Calculated properties

## SrSi₄O₉ (space group C2, monoclinic)
DFT-r2SCAN results
unit-cell volume (Z = 2): 306.2 Å³

## Cs2NaLuI6 (space group Fm-3m)
DFT-PBEsol results
unit cell volume (40 atoms): 1731 Å³
volume per atom: 43.28 Å³

## Sr5N2S2 (space group C2/m)
DFT-r2SCAN results
conventional cell volume (18 atoms): 455.3 Å³
volume per atom: 25.30 Å³

## Ti₂IrO₅ (space group C2/m, monoclinic)
DFT-PBEsol results
remark: doubtful
unit cell volume: 364.7 Å³
number of atoms in the cell: 32
volume per atom: 11.40 Å³

## Li2AgAl3Te6 (space group P31m)
LC-ωPBE results
cell volume: 304.6 Å³
number of formula units Z: 1

## PdPtSn2 (space group Pmn21)
MACE-MPA-0 (machine-learned potential) results
volume of the unit cell: 161.0 Å³
number of atoms in the cell: 8
volume per atom: 20.12 Å³

## Ra₂PdV₂O₈ (space group C2/m, monoclinic)
DFT-r2SCAN results
volume of the unit cell (26 atoms): 482.6 Å³
volume per atom: 18.56 Å³

## CuAu-ordered AlGaAs₂
PET-OMAD-S (machine-learned potential) results
unit-cell volume: 91.34 Å³
number of formula units Z: 1